DFT results

Task: estimate the PBE+D3(BJ) result for orthorhombic SiS2 [Ibam].
Answer: conventional cell volume 284.0 Å³ and number of formula units Z 4

Task: estimate the MACE-MPA-0 (machine-learned potential) result for cubic ScAlO3 (scandium aluminate) [Pm-3m].
Answer: unit cell volume 47.93 Å³, number of atoms in the cell 5 and volume per atom 9.586 Å³

Q: What does r2SCAN give for LuGaF6 [Fm-3m]?
A: The unit cell volume (32 atoms) is 516.8 Å³.

Task: estimate the PBEsol result for rock-salt boron phosphide.
Answer: unit cell volume (Z = 4) 79.07 Å³ and volume per atom 9.884 Å³

Q: What does LDA give for tetragonal MoOS [P4/nmm]?
A: The unit cell volume is 78.95 Å³, the number of atoms in the cell is 6 and the volume per atom is 13.16 Å³.

Q: What does MACE-MPA-0 (machine-learned potential) give for trigonal Ca3FeMn2O9 [P3m1]?
A: The unit cell volume (Z = 1) is 168.6 Å³ and the volume per atom is 11.24 Å³.

Q: What does r2SCAN+U give for orthorhombic AlCoFeO4 [Imma]?
A: The volume of the conventional unit cell (28 atoms) is 284.2 Å³ and the volume per atom is 10.15 Å³.

Q: What does r2SCAN+rVV10 give for orthorhombic AsPSSn [Pmn21]?
A: The cell volume (Z = 2) is 184.0 Å³.

Task: estimate the PET-OMat-S (machine-learned potential) result for monoclinic Ge3Sn5 [Cm].
Answer: volume of the unit cell 506.9 Å³ and number of formula units Z 2

Task: estimate the HSE06 result for trigonal B3In2O9Sc [P-3c1].
Answer: unit cell volume (30 atoms) 309.6 Å³

Task: estimate the r2SCAN+rVV10 result for GaSe [C2/m].
Answer: volume of the unit cell (24 atoms) 592.5 Å³ and volume per atom 24.69 Å³

Task: estimate the r2SCAN result for trigonal BiPd5 [P-3m1].
Answer: volume of the unit cell 196.7 Å³, number of atoms in the cell 12 and volume per atom 16.39 Å³